Computed values

Crystal	Space group	Functional	Remark	Result
B1 Br4 Dy4 I1	C2/m	r²SCAN+rVV10	4f levels left out	energy above hull 2 meV/atom; states at Fermi level 0.38 per eV per atom; unenhanced Sommerfeld coefficient 9.0 mJ/(mol K²); density 6.61 g/cm³; formation energy with spin-orbit coupling -1.576 eV/atom
Fe12 P7 U2	P-6	DFT (r2SCAN)	-	energy above hull 13 meV/atom; cohesive energy 4.80 eV/atom; states at Fermi level 0.33 per eV per atom; unenhanced Sommerfeld coefficient 16.4 mJ/(mol K²); density 8.89 g/cm³; formation energy with spin-orbit coupling -0.501 eV/atom
Au12 Ba2 Ga7	P-3	DFT (r2SCAN)	-	energy above hull 55 meV/atom; cohesive energy 3.48 eV/atom; states at Fermi level 0.42 per eV per atom; unenhanced Sommerfeld coefficient 20.6 mJ/(mol K²); density 12.26 g/cm³; formation energy with spin-orbit coupling -0.390 eV/atom
Al1 Ga2 Pd4 Sr1	R-3m	DFT (r2SCAN)	-	energy above hull 113 meV/atom; cohesive energy 4.16 eV/atom; states at Fermi level 0.46 per eV per atom; unenhanced Sommerfeld coefficient 8.72 mJ/(mol K²); density 7.81 g/cm³
Ba2 Ga6 Pt1 Rh1	R-3m	DFT (r2SCAN)	-	energy above hull 28 meV/atom; cohesive energy 3.87 eV/atom; states at Fermi level 0.37 per eV per atom; unenhanced Sommerfeld coefficient 8.6 mJ/(mol K²); density 7.42 g/cm³; formation energy with spin-orbit coupling -0.648 eV/atom
Al4 Sc3 Zr1	Pmma	DFT (r2SCAN)	-	energy above hull 33 meV/atom; cohesive energy 4.48 eV/atom; states at Fermi level 0.56 per eV per atom; unenhanced Sommerfeld coefficient 10.64 mJ/(mol K²); density 3.60 g/cm³
Ba1 Ga2 Ge2 Sr1	P6<sub>3</sub>/mmc	DFT (r2SCAN)	-	energy above hull 3 meV/atom; cohesive energy 3.52 eV/atom; states at Fermi level 0.47 per eV per atom; unenhanced Sommerfeld coefficient 6.72 mJ/(mol K²); density 5.36 g/cm³
La1 Pd2 Pt1 Si1	I4mm	DFT (r2SCAN)	-	energy above hull 0.0 meV/atom; cohesive energy 5.51 eV/atom; states at Fermi level 0.52 per eV per atom; unenhanced Sommerfeld coefficient 6.20 mJ/(mol K²); density 10.2 g/cm³; formation energy with spin-orbit coupling -1.002 eV/atom